With r2SCAN, we obtain for Co3Fe5 (Pmmm) an interband contribution to ε2 at 0.5 eV of 20, an interband contribution to ε2 at 0.75 eV of 32, an interband contribution to ε2 at 1 eV of 30, an interband contribution to ε2 at 1.25 eV of 22, an interband contribution to ε2 at 1.5 eV of 20 and an interband contribution to ε2 at 2 eV of 19.
With r2SCAN+rVV10, we obtain for In2Se3 (C2/m) an electron effective mass for density of states calculations of 1.2 m_0, a NC (300 K) of 3.4e+19 cm⁻³, a gap to the next-higher conduction band of 1.23 eV, an effective hole mass of 0.86 m_0, a mdh* of 2.3 m_0 and a valence-band effective DOS at 300 K of 8.9e+19 cm⁻³.
Calculations on R-3m LiPb(10-11) on top of Fm-3m ZrN(100) with r2SCAN+rVV10 yield a W_sep of 1.27 J/m^2, a shortest interfacial contact distance of 3.17 Å and a Φ(LiPb) − Φ(ZrN) of 2.00 eV.
Calculations on CaGeN (P4/nmm) ([001] axis strained uniaxially by +1%) with mTASK yield a density of states within about 0.2 eV of the Fermi energy of 0.151 states/eV per atom.
Calculations on a complex of Hf incorporated on the In sublattice and C incorporated on the O sublattice in bixbyite In2O3 (Ia-3) with HSE06 (remark: C_O–Hf_In(+7) may not be converged) yield a metastable (7+/6+) charge transition level above the VBM of 1.25 eV and a metastable (7+/6+) charge transition level below the CBM of 1.35 eV.
Calculations on Cr5Mo3 (Cmmm) with r2SCAN yield a plasma energy of 3.51 eV, a root mean square (RMS) electron velocity on the Fermi surface of 5.60 ×10⁵ m/s, a bulk resistivity × electron mean free path of 23.4 ×10⁻¹⁶ Ω m², a minimum plasma frequency of 2.08 eV, a largest intraband plasma frequency of 4.14 eV and a ρλ along the most favorable axis of 16.9 ×10⁻¹⁶ Ω m².
With r2SCAN+rVV10, we obtain for amorphous silicon boron potassium oxide (Si0.7B0.18K0.12O1.73) (remark: a learned potential made the glass) a mass per unit volume of 2.179 g cm⁻³, a Young's modulus of elasticity of 46.855 GPa, an average cation CN of 4.136, an average bond distance of 1.823 Å and a ΔE_form of -2.854 eV atom⁻¹.
With r2SCAN, we obtain for Ti3Ba4O10 (Fmm2) a total magnetic moment per atom of 0.00 μ_B/atom.
Calculations on BaFeS2O8 (P-1) with r2SCAN+U yield a highest phonon frequency ω_max of 1227 1/cm, a maximum ωLO(Γ) of 1219 1/cm, an average phonon frequency of 472 1/cm, a Debye characteristic temperature from the first moment of the phonon spectrum of 906 K, a largest gap in the phonon spectrum of 351 1/cm and a zero-point energy of 87.9 meV/atom.
Calculations on YHf2N3 (P-3m1) (-2% uniaxial strain along [0001]) with SevenNet-0 (machine-learned potential) yield a lowest zone-centre optic mode frequency (negative when imaginary) of 81.99 1/cm.
Calculations on Hg2ZnS3 (P3m1) with r2SCAN yield a bulk modulus B0 of 63 GPa.
Calculations on the (001) face of TbKTe4 (P4/nbm) with r2SCAN yield a surface energy of 0.28 J/m^2.
Calculations on F incorporated on the Se sublattice in AlCdAsSe (R3m) with r2SCAN+rVV10 with HSE06 band edges yield a ZPL for capture of a valence-band hole (initial charge state -1) of 1.03 eV, a lattice relaxation energy for hole capture by the -1 charge state of 0.35 eV, an average phonon energy ⟨ħω⟩ for hole trapping at a defect of charge -1 of 21 meV, a lower-bound estimate of the Huang–Rhys parameter S for hole trapping in charge state -1 of 16.3, a classical barrier ΔEb for non-radiative hole capture in the -1 charge state of 0.34 eV and a PL band maximum ħω_max for radiative capture of a VBM hole in charge state -1 of 0.69 eV.
Calculations on Ga4Co8Fe3Mn (R-3m) with r2SCAN yield a ΔHf of -0.25 eV atom⁻¹.
With HSE06, we obtain for In2LaS4 (Cmcm) a theoretical band gap of 0.00 eV.
Calculations on V2HfNb3GeSi2 (Amm2) with r2SCAN yield a total magnetic moment per atom of 0.31 μ_B/atom.
Calculations on electrons in Ba2GaSnAs (P21/m) with r2SCAN + SOC (remark: The undoped crystal's own electrons and holes change the coefficient by 10 μV/K or more up to 10¹⁹ per cm³ at 300 K, up to 10²⁰ at 600 K and up to 10²⁰ at 900 K, and the second set's often at heavier doping and lower temperature too. Those values, of which some even have their sign reversed, hang on the gap, and on giving electrons and holes the same relaxation time. r2SCAN usually makes a gap too narrow. HSE06 gives these bands a gap of 0.22 eV) yield a Seebeck coefficient α for a doping density of 1e+18/cm³ at 600 K of 25 uV/K, a Seebeck coefficient α for a doping density of 1e+20/cm³ at 600 K of -133 uV/K and a Seebeck coefficient α for a doping density of 1e+21/cm³ at 600 K of -73 uV/K.
Calculations on Y5Ag4Ga (P4/mmm) with r2SCAN yield an interband contribution to ε2 at 0.5 eV of 84, an interband contribution to ε2 at 0.75 eV of 53, an interband contribution to ε2 at 1 eV of 23, an interband contribution to ε2 at 1.25 eV of 18, an interband contribution to ε2 at 1.5 eV of 15 and an interband contribution to ε2 at 2 eV of 11.
Calculations on holes in AlTaO4 (Pnc2) with HSE06 + SOC yield a Seebeck coefficient α for a doping density of 1e+18/cm³ at 900 K of 771 uV/K, a Seebeck coefficient α for a doping density of 1e+19/cm³ at 900 K of 572 uV/K, a Seebeck coefficient α for a doping density of 1e+20/cm³ at 900 K of 375 uV/K and a Seebeck coefficient α for a doping density of 1e+21/cm³ at 900 K of 187 uV/K.
Calculations on a Te vacancy in wurtzite BeTe with r2SCAN with HSE06 band edges (remark: further charges may be stable) yield an E_ZPL (electron capture, initial charge +1) of 1.66 eV, a lattice relaxation energy for electron capture by the +1 charge state of 0.49 eV, a mean phonon energy ħω for electron capture at q = +1 of 25 meV, a lower bound on the HR factor for electron capture at charge +1 of 19.1, a classical barrier for nonradiative electron capture in the +1 charge state of 0.70 eV and a luminescence band maximum for radiative capture of an electron by the defect with charge +1 of 1.17 eV.
Calculations on ordered IrBiTe0.25Se0.75 (R3) with PBEsol yield a lowest zone-centre optic mode frequency (negative when imaginary) of 74.96 1/cm.
Calculations on P-4m2 AlGaAs2(112) [zincblende (110)] on F-43m SiGe(110), fit 2 with r2SCAN+rVV10 yield a W_sep of 2.38 J/m^2, a shortest interfacial contact distance of 2.38 Å and an interfacial dipole step Δ_dip of -0.39 eV.
Calculations on InAlP2 (I-42d) with r2SCAN yield an energy separation between the two highest valence bands of 0.00 eV.
Calculations on Mo incorporated on the W sublattice in WTi2C2 (R3m) (25% Mo doping) with r2SCAN yield a density of states within about 0.4 eV of the Fermi energy of 0.299 states/eV per atom.
Calculations on Mo2Ca2Si2C (C2/m) with r2SCAN yield a density of states at the Fermi level of 0.43 per eV per atom.
Calculations on GaSrN (P4/nmm) with optB88-vdW yield a ΔHf of -0.81 eV atom⁻¹.
With r2SCAN, we obtain for CaBa5 (C2/m) a total magnetic moment per atom of 0.02 μ_B/atom.
With G0W0+BSE, we obtain for WCd2MgO6 (R3) (at the lattice parameters of MgZn2WO6) an EB of the lowest-lying direct exciton of 0.670 eV, a photon energy of the first optically allowed exciton resonance of 4.377 eV and a real part of the complex refractive index at 589 nm with excitonic effects of 2.323.
Calculations on Mo6Ni2N9 (P63/mcm) (double counting: fixed, bands: r2scan, kelvin: 600) with r2SCAN+DMFT at 600 K with a fixed double counting yield a magnetic-ion share of the DMFT DOS at the gap edge where that share is smaller (0 if gapless or if a wide band sets the gap) of 0.00 %.
With HSE06, we obtain for LuAgMo2O8 (P-3m1) (at 10 GPa) a theoretical direct band gap of 4.505 eV. In the lab, LuAgMo2O8 (scheelite-type, I41/a) at ambient pressure shows a band gap of 3.08 eV.
With HSE06, we obtain for Ga2MgGe2As2 (R-3m) a theoretical band gap of 0.00 eV.
Calculations on SbCl2F5 (P-1) with r2SCAN+rVV10 yield an electron mass 14° off the a-axis of 0.92 m_0, a conduction-band effective mass 12° off the ac-plane normal of 1.4 m_0 and an electron effective mass me* at 8° from c of 6.5 m_0.